{"compound": "BaCuSb2", "space_group": "P4/nmm", "method": "r2SCAN+rVV10", "unit cell volume (Z = 2) [Å³]": 228.4, "volume per atom [Å³]": 28.55}
{"compound": "KInO2", "space_group": "P63/mmc", "method": "PBEsol", "unit cell volume [Å³]": 115.4, "number of formula units Z": 2}
{"compound": "rutile TiO2", "space_group": "P42/mnm", "method": "r2SCAN", "unit cell volume [Å³]": 62.64, "number of formula units Z": 2, "volume per atom [Å³]": 10.44}
{"compound": "Ba2SrSO6", "space_group": "Fm-3m", "method": "HSE06", "unit cell volume (40 atoms) [Å³]": 542.7}
{"compound": "SbSBr", "space_group": "Pmmn", "method": "r2SCAN+D4", "unit cell volume (6 atoms) [Å³]": 173.5}
{"compound": "AuZn5", "space_group": "P21/m", "method": "MACE-MPA-0 (machine-learned potential)", "remark": "doubtful", "unit cell volume (12 atoms) [Å³]": 182.9}
{"compound": "Zn2Si2P2SbAs", "space_group": "C2", "method": "PET-OMAD-S+D3(BJ) (machine-learned potential)", "unit cell volume [Å³]": 329.1, "number of atoms in the cell": 16, "volume per atom [Å³]": 20.57}
{"compound": "KSrBiTeO6", "space_group": "P-1", "method": "r2SCAN", "unit cell volume (20 atoms) [Å³]": 293.2, "volume per atom [Å³]": 14.66}
{"compound": "UCoSi", "space_group": "Pnma", "method": "r2SCAN", "unit cell volume [Å³]": 197.6, "number of formula units Z": 4}
{"compound": "antifluorite Be2B", "space_group": "Fm-3m", "method": "HSEsol", "unit cell volume (Z = 4) [Å³]": 94.08}
{"compound": "Tl2Ba2CuO6", "space_group": "I4/mmm", "method": "PBE", "unit cell volume (Z = 2) [Å³]": 364.6}
{"compound": "LiSc3C4", "space_group": "Immm", "method": "r2SCAN", "unit cell volume [Å³]": 186.9, "number of atoms in the cell": 16}